Ti3AuN in Pm-3m by LDA => magnetic moment 0.0 μB/atom
AgCuZnF6 in P-31c by r2SCAN => magnetic moment 0.0 μB/atom
Co<sub>2</sub>Hf<sub>2</sub>Ni<sub>5</sub> in C2/m, monoclinic by r2SCAN => magnetic moment 0.0 μB/atom
MnPdSb<sub>2</sub>Ti<sub>2</sub> in R3m, rhombohedral by r2SCAN => magnetic moment 0.0 μB/atom
CrCu<sub>4</sub> in P-1, triclinic by BEEF-vdW (remark: not the ground state) => magnetic moment 0.0 μB/atom
Y2Ni in C2/m by r2SCAN => magnetic moment 0.2 μB/atom
OSc<sub>6</sub>Sn<sub>2</sub> in P-3m1, trigonal by r2SCAN => magnetic moment 0.5 μB/atom
O<sub>8</sub>Sr<sub>3</sub>Ti<sub>2</sub>V in P-3m1, trigonal by r2SCAN+U => magnetic moment 0.0 μB/atom
MgPd in P4/mmm by r2SCAN => magnetic moment 0.0 μB/atom
Ba<sub>3</sub>Ni in Cmmm, orthorhombic by r2SCAN => magnetic moment 0.0 μB/atom
IOSc in P4/m, tetragonal by HSE06 => magnetic moment 0.0 μB/atom
Br<sub>2</sub>Cl<sub>2</sub>LiMnNa in Pm, monoclinic by PBEsol => magnetic moment 0.7 μB/atom
GdO<sub>2</sub>Rb in R-3m, rhombohedral by r2SCAN => magnetic moment 0.0 μB/atom
GaSe<sub>8</sub>Ti<sub>4</sub> in F-43m, cubic by r2SCAN => magnetic moment 0.0 μB/atom
Ce<sub>2</sub>CsS<sub>8</sub>U in P-1, triclinic by r2SCAN+rVV10 => magnetic moment 0.0 μB/atom
Fe<sub>7</sub>Hf<sub>4</sub>MnTa<sub>4</sub> in P-43m, cubic by AM05 => magnetic moment 0.2 μB/atom